{"compound": "zinc-blende ZnSe", "system": "+2% biaxial strain in the (001) plane, other dimensions held", "method": "MACE-MPA-0 (machine-learned potential)", "strain-induced change in total energy [meV per atom]": 7.017, "direction-averaged in-plane stress σ_ip (positive for tension) [GPa]": 2.251}
{"compound": "L12 Pt3Sn", "space_group": "Pm-3m", "system": "+2% biaxial strain in the (001) plane", "method": "PET-MAD-S 1.6 (machine-learned potential)", "strain-induced change in total energy [meV per atom]": 5.416, "direction-averaged in-plane stress σ_ip (positive for tension) [GPa]": 2.682}
{"compound": "SiGe", "space_group": "P-6m2", "system": "+3.6% biaxial strain in the (0001) plane, other dimensions held", "method": "Tersoff (force field)", "strain-induced change in total energy [meV per atom]": 34.61, "direction-averaged in-plane stress σ_ip (positive for tension) [GPa]": 6.690}
{"compound": "ordered In0.5Al0.5N", "space_group": "P3m1", "system": "-3.6% biaxial strain in the (10-10) plane", "method": "PBE", "strain-induced change in total energy [meV per atom]": 33.59, "direction-averaged in-plane stress σ_ip (positive for tension) [GPa]": -11.45}
{"compound": "AlSb", "space_group": "F-43m", "system": "+4.5% biaxial strain in the (001) plane, other dimensions held", "method": "PBE+SOC", "strain-induced change in total energy [meV per atom]": 38.28, "direction-averaged in-plane stress σ_ip (positive for tension) [GPa]": 4.112}
{"compound": "delta-molybdenum mononitride", "space_group": "P63mc", "system": "+1.5% biaxial strain in the (0001) plane, other dimensions held", "method": "PET-OMAD-S (machine-learned potential)", "strain-induced change in total energy [meV per atom]": 9.355, "direction-averaged in-plane stress σ_ip (positive for tension) [GPa]": 9.857}
{"compound": "antifluorite lithium selenide", "system": "-0.8% uniaxial strain along [001]", "method": "PET-OMAD-S (machine-learned potential)", "strain-induced change in total energy [meV per atom]": 0.183, "longitudinal stress in uniaxial tension (+) or compression (−) [GPa]": -0.428}
{"compound": "WMoS2Se2", "system": "sheet, +0.8% biaxial strain in its plane", "method": "PBE", "strain-induced change in total energy [meV per atom]": 1.783, "average in-plane stress (tensile positive) [N/m]": 1.168}
{"compound": "wurtzite zinc sulphide", "system": "+1% uniaxial strain along [0001]", "method": "PW91", "strain-induced change in total energy [meV per atom]": 0.698, "longitudinal stress in uniaxial tension (+) or compression (−) [GPa]": 1.122}
{"compound": "kesterite Cu2ZnSnSe4", "space_group": "I-4", "system": "+1.5% biaxial strain in the (001) plane", "method": "PET-OMAD-S+D3(BJ) (machine-learned potential)", "strain-induced change in total energy [meV per atom]": 1.829, "direction-averaged in-plane stress σ_ip (positive for tension) [GPa]": 0.885}
{"compound": "diamond-cubic Ge", "space_group": "Fd-3m", "system": "-0.75% biaxial strain in the (001) plane", "method": "PW91", "strain-induced change in total energy [meV per atom]": 1.058, "direction-averaged in-plane stress σ_ip (positive for tension) [GPa]": -0.897}
{"compound": "PtNiSi2", "space_group": "Pmc21", "system": "-2.4% uniaxial strain along [010]", "method": "PET-OMAD-S (machine-learned potential)", "strain-induced change in total energy [meV per atom]": 3.761, "longitudinal stress in uniaxial tension (+) or compression (−) [GPa]": -3.852}
{"compound": "Al2PAs", "space_group": "P-4m2", "system": "+4.5% biaxial strain in the (001) plane", "method": "GFN1-xTB (tight binding)", "strain-induced change in total energy [meV per atom]": 22.01, "direction-averaged in-plane stress σ_ip (positive for tension) [GPa]": 3.401}
{"compound": "w-aluminum nitride", "system": "-2.25% uniaxial strain along [11-20], other dimensions held", "method": "rSCAN", "strain-induced change in total energy [meV per atom]": 7.238, "longitudinal stress in uniaxial tension (+) or compression (−) [GPa]": -9.862}
{"compound": "ordered W0.5Mo0.5O3", "space_group": "Amm2", "system": "+3.38% shear strain between [010] and [001]", "method": "MACE-MPA-0 (machine-learned potential)", "strain-induced change in total energy [meV per atom]": 1.495, "shearing stress (τ) [GPa]": 1.054}
{"compound": "ordered Sc0.5In0.5N", "space_group": "P4/mmm", "system": "-2% biaxial strain in the (001) plane", "method": "PBEsol", "strain-induced change in total energy [meV per atom]": 12.12, "direction-averaged in-plane stress σ_ip (positive for tension) [GPa]": -8.380}
{"compound": "rock-salt tantalum monocarbide", "space_group": "Fm-3m", "system": "+3.6% uniaxial strain along [001], other dimensions held", "method": "MACE-MPA-0 (machine-learned potential)", "strain-induced change in total energy [meV per atom]": 29.55, "longitudinal stress in uniaxial tension (+) or compression (−) [GPa]": 22.12}
{"compound": "antifluorite lithium sulphide", "space_group": "Fm-3m", "system": "-2.4% biaxial strain in the (111) plane", "method": "SevenNet-0 (machine-learned potential)", "strain-induced change in total energy [meV per atom]": 4.592, "direction-averaged in-plane stress σ_ip (positive for tension) [GPa]": -2.046}
{"compound": "CaCu5-type LaCo5", "system": "+2.4% biaxial strain in the (11-20) plane, other dimensions held", "method": "PET-OMat-S (machine-learned potential)", "strain-induced change in total energy [meV per atom]": 11.29, "direction-averaged in-plane stress σ_ip (positive for tension) [GPa]": 4.934}
{"compound": "CdZn5S6", "space_group": "R3m", "system": "+2% uniaxial strain along [0001], other dimensions held", "method": "MACE-MPA-0 (machine-learned potential)", "strain-induced change in total energy [meV per atom]": 3.278, "longitudinal stress in uniaxial tension (+) or compression (−) [GPa]": 2.449}
{"compound": "rock-salt NaCl", "system": "-1.5% biaxial strain in the (001) plane", "method": "optB88-vdW", "strain-induced change in total energy [meV per atom]": 2.960, "direction-averaged in-plane stress σ_ip (positive for tension) [GPa]": -1.163}
{"compound": "GaBAs2", "space_group": "P-4m2", "system": "-1% biaxial strain in the (001) plane", "method": "PBE", "strain-induced change in total energy [meV per atom]": 2.016, "direction-averaged in-plane stress σ_ip (positive for tension) [GPa]": -1.764}
{"compound": "Ca2ZnN2", "space_group": "I4/mmm", "system": "+0.8% biaxial strain in the (001) plane", "method": "PET-MAD-S 1.6 (machine-learned potential)", "strain-induced change in total energy [meV per atom]": 1.075, "direction-averaged in-plane stress σ_ip (positive for tension) [GPa]": 1.324}
{"compound": "zinc-blende aluminum arsenide", "space_group": "F-43m", "system": "+4.5% uniaxial strain along [001]", "method": "PBE", "strain-induced change in total energy [meV per atom]": 11.20, "longitudinal stress in uniaxial tension (+) or compression (−) [GPa]": 3.534}
{"compound": "rhombohedral perovskite LAO", "system": "+1% biaxial strain in the (0001) plane, other dimensions held", "method": "PET-OMat-S (machine-learned potential)", "strain-induced change in total energy [meV per atom]": 3.070, "direction-averaged in-plane stress σ_ip (positive for tension) [GPa]": 4.319}
{"compound": "rock-salt BaS", "space_group": "Fm-3m", "system": "-1.5% biaxial strain in the (111) plane", "method": "PET-OMat-S (machine-learned potential)", "strain-induced change in total energy [meV per atom]": 3.303, "direction-averaged in-plane stress σ_ip (positive for tension) [GPa]": -1.063}
{"compound": "layered hexagonal MgMoN2", "system": "+1% biaxial strain in the (0001) plane", "method": "PBEsol", "strain-induced change in total energy [meV per atom]": 3.934, "direction-averaged in-plane stress σ_ip (positive for tension) [GPa]": 6.730}
{"compound": "ordered Si0.5Ge0.25Sn0.25", "space_group": "Fmm2", "system": "-0.5% uniaxial strain along [010]", "method": "PBE", "strain-induced change in total energy [meV per atom]": 0.156, "longitudinal stress in uniaxial tension (+) or compression (−) [GPa]": -0.353}
{"compound": "iron(III) oxide", "space_group": "R-3c", "system": "-3% uniaxial strain along [0001], other dimensions held", "method": "MACE-MPA-0 (machine-learned potential)", "strain-induced change in total energy [meV per atom]": 6.875, "longitudinal stress in uniaxial tension (+) or compression (−) [GPa]": -6.375}
{"compound": "Mg2ZnO3", "space_group": "P-3m1", "system": "-2.4% biaxial strain in the (0001) plane, other dimensions held", "method": "PET-OMat-S (machine-learned potential)", "strain-induced change in total energy [meV per atom]": 14.52, "direction-averaged in-plane stress σ_ip (positive for tension) [GPa]": -10.41}
{"compound": "Pt3PdSi4", "space_group": "Pm", "system": "+1.5% uniaxial strain along [100]", "method": "PET-OMAD-S (machine-learned potential)", "strain-induced change in total energy [meV per atom]": 1.427, "longitudinal stress in uniaxial tension (+) or compression (−) [GPa]": 2.041}
{"compound": "ordered Cd0.6Hg0.4Te", "space_group": "R3m", "system": "+1% biaxial strain in the (100) plane", "method": "MACE-MPA-0 (machine-learned potential)", "strain-induced change in total energy [meV per atom]": 1.416, "direction-averaged in-plane stress σ_ip (positive for tension) [GPa]": 0.612}